pyrochlore Ta2Cd2O7, (3 3 1) face by r2SCAN => surface energy σ 1.43 J m⁻²
Co5Al6 (Immm), (123) surface by r2SCAN => surface energy σ 2.17 J m⁻²
Sc3GaB (Pm-3m), (100) surface by PBEsol => surface energy σ 1.18 J m⁻²
MgSb2Te4 (R-3m, no. 166), (0001) face by r2SCAN+rVV10 => surface energy σ 0.16 J m⁻²